{"formula": "F6 I2 W1", "sg": "C2/m", "xc": "optB86b-vdW", "unit cell volume [Å³]": 422.3, "number of atoms in the cell": 18}
{"formula": "Ge1 O4 Si1", "sg": "Pmn21", "xc": "rigid-ion Morse (force field)", "conventional cell volume (12 atoms) [Å³]": 106.4}
{"formula": "Cd3 Hg1 Se4", "sg": "Pmm2", "xc": "DFT-PBEsol", "unit cell volume [Å³]": 227.4, "number of formula units Z": 1}
{"formula": "C1 Li1 Si1", "sg": "P-3m1", "xc": "DFT-r2SCAN", "volume of the conventional unit cell (Z = 2) [Å³]": 75.24}
{"formula": "Ba1 Cl3 Cs1", "sg": "Cmcm", "xc": "r2SCAN+rVV10", "unit cell volume (Z = 4) [Å³]": 732.2, "volume per atom [Å³]": 36.61}
{"formula": "beta-cristobalite-type GeO2", "sg": "I-42d", "xc": "DFT-r2SCAN", "cell volume [Å³]": 192.8, "number of atoms in the cell": 12, "volume per atom [Å³]": 16.07}
{"formula": "Al3 As2 Ga1 P1 Sb1", "sg": "Pm", "xc": "DFT-PBEsol", "cell volume V [Å³]": 189.2, "number of formula units Z": 1}
{"formula": "La2CdO4", "sg": "C2/m", "xc": "DFT-r2SCAN", "unit cell volume [Å³]": 492.2, "number of formula units Z": 4, "volume per atom [Å³]": 17.58}
{"formula": "Ba2 Hf3 O9 Sr1", "sg": "Cmmm", "xc": "MACE-MPA-0 (machine-learned potential)", "unit cell volume (Z = 2) [Å³]": 439.3}
{"formula": "Cd1 Hg2 Mg1 S4", "sg": "Pm", "xc": "HSEsol", "unit cell volume (8 atoms) [Å³]": 194.3}
{"formula": "Nb3 Si1", "sg": "Pm-3m", "xc": "DFT (LDA)", "volume of the unit cell (Z = 1) [Å³]": 65.08}
{"formula": "cubic double perovskite BaBiO3", "xc": "DFT-PBEsol", "unit cell volume (40 atoms) [Å³]": 662.3}
{"formula": "F5 Rb1 Sb1 Tl1", "sg": "Cm", "xc": "r2SCAN+rVV10", "volume of the conventional unit cell [Å³]": 284.2, "number of atoms in the cell": 16}
{"formula": "V2GaN MAX phase", "xc": "PET-OMAD-S (machine-learned potential)", "unit-cell volume [Å³]": 90.77, "number of formula units Z": 2}
{"formula": "Ag2 In1 Zn1", "sg": "R3m", "xc": "DFT-PBEsol", "unit-cell volume (hexagonal axes) [Å³]": 225.1, "number of atoms in the cell": 12}
{"formula": "CaCd(CO3)2", "sg": "R-3", "xc": "DFT-r2SCAN", "volume of the conventional unit cell (hexagonal axes, Z = 3) [Å³]": 356.1}